Q: What does DFT-r2SCAN give for La2IrO5 (space group I4/m)?
A: The d_NN(Ir–O) is 1.92 Å and the d_NN(La–O) is 2.40 Å.